Calculated properties

At the r²SCAN+rVV10 level, La<sub>3</sub>RuSbSiO<sub>2</sub>Cl (P4/nmm) shows a total magnetic moment of 0.00 μB per formula unit.
At the r2SCAN meta-GGA level, La3Ag3Sb4 (I-43d) shows a total magnetic moment of 0.00 μB per formula unit.
At the r2SCAN meta-GGA level, La<sub>3</sub>Mg<sub>2</sub>Ga<sub>9</sub> (Immm) shows a total magnetic moment of 0.00 μB per formula unit.
At the SCAN+rVV10 level, EuLiP (P6<sub>3</sub>/mmc) shows a total magnetic moment of 7.00 μB per formula unit.
According to r²SCAN+D4, ScHI2 (R3m) has a total magnetic moment of 0.00 μB per formula unit.
At the r2SCAN meta-GGA level, YOsGe (P4/nmm) shows a total magnetic moment of 0.00 μB per formula unit.
At the HSEsol level, thallium fluoride (Fm-3m) shows a total magnetic moment of 0.00 μB per formula unit.
At the DFT-LDA level, Hf<sub>2</sub>FeIr (Fm-3m) shows a total magnetic moment of 0.83 μB per formula unit.